DyNiB₄ in Cmmm, no. 65; PBE; density: 7.58 g/cm³; energy above competing phases: 47 meV/atom; states at Fermi level: 0.35 per eV per atom
GaB₂N₂P in I4̄m2, no. 119, (001) in-plane biaxial strain of +1.2%; PBEsol on HSE06 bands+SOC; electron mobility at 300 K (mean over directions): 213.6 cm²/(V s); electron mobility at 300 K (in the strained plane, on average): 301.0 cm²/(V s); electron mobility at 300 K (normal to the strained plane): 38.70 cm²/(V s); hole mobility at 300 K (mean over directions): 177.8 cm²/(V s); hole mobility at 300 K (in the strained plane, on average): 208.0 cm²/(V s); hole mobility at 300 K (normal to the strained plane): 117.3 cm²/(V s)
B₂AsN in P4̄m2, no. 115; GFN1-xTB (tight binding); mean electron mass: 0.43 m_e
LiScFe₂P₂ in Pmn2₁, no. 31; r2SCAN; largest atomic moment: 2.63 μB; magnetisation: 0.00 T; size of the spin polarisation at Fermi level: 0.0 %; lead of parallel spins over the best other order: -71 meV per magnetic atom
RhO(OH) in P2₁2₁2₁, no. 19; r2SCAN+D4; density: 6.94 g/cm³
OsIr7Al8 in Pm-3m; r2SCAN; density: 13.59 g/cm³; energy above competing phases: -5 meV/atom; cohesive energy: 6.43 eV/atom; states at Fermi level: 0.10 per eV per atom
VWGe₄ in P4/mmm, no. 123; r2SCAN; density of states within about 0.2 eV of the Fermi level: 0.354 states/eV per atom; Drude plasma energy (mean over directions): 3.569 eV; Drude plasma energy (in the basal plane): 4.057 eV; Drude plasma energy (along c): 2.301 eV; resistivity times mean free path, ρλ (mean over directions): 18.38 10⁻¹⁶ Ω m²; resistivity times mean free path, ρλ (in the basal plane): 14.39 10⁻¹⁶ Ω m²
MnFe₄CoSi₂ in Pmm2, no. 25; r2SCAN; density: 7.35 g/cm³; cohesive energy: 4.73 eV/atom; states at Fermi level: 0.632 per eV per atom